- Cu2Au3Ge in P4/mmm: DFT-PBEsol unit cell volume (Z = 1) 92.02 Å³
- As2Se3 in C2/m: PET-MAD-S 1.6+D3(BJ) (machine-learned potential) cell volume (20 atoms) 485.8 Å³
- ReGaO4 in C2/m: hybrid DFT (HSE06) conventional cell volume 247.0 Å³, number of formula units Z 4
- Ta2PdO6 in P42/mnm: DFT (r2SCAN) unit cell volume (Z = 2) 216.0 Å³
- SnCdCuAgSe4 in C2: DFT (r2SCAN) volume of the unit cell (16 atoms) 419.7 Å³
- Zn2TeSe in R3m: r²SCAN+rVV10 unit-cell volume (hexagonal axes) 303.0 Å³, number of formula units Z 3
- Al3Ag in P21/m: PET-MAD-S 1.6 (machine-learned potential) unit cell volume 129.7 Å³, number of formula units Z 2
- Cu3Zn in I4/mmm: DFT (r2SCAN) unit cell volume 95.28 Å³, number of formula units Z 2, volume per atom 11.91 Å³
- Al5InAs6 in Pmm2: DFT (r2SCAN) unit cell volume (12 atoms) 284.4 Å³
- Pt2ScYMg in F222: vdW-DF2 unit-cell volume 445.5 Å³, number of atoms in the cell 20, volume per atom 22.28 Å³
- ScSbSe3 in Cc: DFT-PBEsol conventional cell volume (Z = 4) 526.7 Å³
- C22H28K2O14 in P-1: r²SCAN+rVV10 cell volume 621.1 Å³, number of atoms in the cell 66
- delafossite RhAgO2: DFT-PBEsol cell volume (hexagonal axes, Z = 3) 149.9 Å³
- Ru2Ag3As5 in I4/mmm: r²SCAN+rVV10 conventional cell volume (Z = 4) 696.8 Å³
- Zn3Co3Dy2Ge3 in P-62m: DFT-PBE unit cell volume 178.6 Å³, number of formula units Z 1
- AgZn4 in I4/m: SevenNet-0 (machine-learned potential) unit cell volume (10 atoms) 154.2 Å³
- Nb2LuLaO8 in I-4: AM05 unit-cell volume (24 atoms) 308.0 Å³
- In2SbSe2 in C2/m: r²SCAN+rVV10 unit cell volume 565.4 Å³, number of formula units Z 4, volume per atom 28.27 Å³
- Al3PAsSb in P3m1: SevenNet-l3i5 (machine-learned potential) unit-cell volume (Z = 1) 147.8 Å³, volume per atom 24.63 Å³
- La2SrTe2F4 in I4/mmm: DFT (r2SCAN) volume of the conventional unit cell 381.9 Å³, number of formula units Z 2
- NaBa2O6At in Fm-3m: DFT-PBEsol volume of the conventional unit cell 605.2 Å³, number of atoms in the cell 40
- WZrSi in P3m1: SCAN unit-cell volume (Z = 1) 53.79 Å³
- Li2ThSb2 in P-3m1: r²SCAN+rVV10 cell volume (5 atoms) 133.8 Å³
- Ga2Cu5ZnCa4 in Amm2: DFT-PBEsol cell volume (24 atoms) 419.6 Å³